DFT results

rVV10 gives GeCrTe3 [R-3] a unit cell volume (hexagonal axes, Z = 6) of 869.5 Å³.

r²SCAN predicts that Cu₂SbTe [P6̄m2, #187] has a unit cell volume (Z = 1) of 79.80 Å³.

PET-OMAD-S (machine-learned potential) predicts that WAs [Pnma, #62] has a unit cell volume (Z = 4) of 128.3 Å³.

r²SCAN predicts that Pb6S2TeSe3 [C2] has a unit cell volume (24 atoms) of 706.6 Å³.

vdW-DF-C09 gives CdZn₄S₃Te₂ [Imm2, #44] a unit cell volume of 483.4 Å³ and a number of atoms in the cell of 20.

r2SCAN+rVV10 predicts that SrBiCuSe₃ [P2₁/m, #11] has a unit cell volume of 313.0 Å³ and a number of formula units Z of 2.

r²SCAN predicts that Sr₂PtNpO₆ [C2/m, #12] has a unit cell volume of 300.4 Å³ and a number of formula units Z of 2.

r2SCAN+U gives K2MgGeO4 [I-4] a unit cell volume (16 atoms) of 247.0 Å³.